When TlGdW2O8 in P-3m1 is calculated with r²SCAN, the μ<sub>0M</sub> is 0.34 T. We ran HSE on CdSr<sub>2</sub>PtO<sub>5</sub> in #71 and found that its theoretical E<sub>g</sub>^dir is 2.015 eV.